First-principles data

compound & space group & functional & remark & result \\
\hline
MnPdPt$_{2}$ & No. 123 & r2SCAN meta-GGA & - & hull distance 30 meV per atom; cohesive energy 5.11 eV atom⁻¹; DOS(E$_{F}$) 0.57 per eV per atom; bare linear specific-heat coefficient γ$_{b}$ 5.40 mJ/(mol K²); mass per unit volume 15.41 g/cm^3; formation energy per atom including spin-orbit coupling -0.418 eV atom⁻¹ \\
BaCuP & No. 187 & r2SCAN meta-GGA & - & entropy at 298.15 K 110.61 J/(mol K) \\
NdNiAl$_{2}$ & No. 63 & PBEsol+DMFT & - & electronic heat capacity coefficient 6.376 mJ/(mol K²) \\
InGaAl3Sb5 & Imm2, orthorhombic & DFT (PBEsol) & - & lowest optical phonon frequency at Γ (imaginary shown as negative) 36.44 1/cm; average linear thermal expansion coefficient at 300 K 3.600 10⁻⁶/K; thermodynamic Grüneisen parameter γ$_{th}$ at 300 K 0.430; Cp (300 K) 233.0 J/(mol K); entropy at 298.15 K 374.1 J/(mol K) \\
melt-quenched amorphous Zr–Y (51 at.% Zr and 49 at.% Y) & - & r2SCAN meta-GGA & a learned potential made the glass; some cells are partly ordered & Fermi-level density of states 1.2 per eV per atom; bare band specific-heat coefficient γ$_{b}$ 3.4 ×10⁻⁴ k_B/K per atom \\
Fe4Ga3Ge & P4/mmm & PBEsol+DMFT & - & electronic heat capacity coefficient 46.432 mJ/(mol K²) \\
Ta$_{7}$Si & No. 12 & PET-MAD, harmonic, at constant volume, on a structure that the potential relaxed and DFT didn't & - & lattice specific heat C$_{v}$ at 298 K (harmonic phonons, ML potential) 188.8 J/(mol K) \\
La$_{10}$Al$_{5}$Br$_{4}$ & No. 140 & r2SCAN+rVV10 & - & hull distance 0.0 meV per atom; cohesive energy 4.47 eV atom⁻¹; DOS(E$_{F}$) 0.50 per eV per atom; bare linear specific-heat coefficient γ$_{b}$ 22.6 mJ/(mol K²); mass per unit volume 5.46 g/cm^3 \\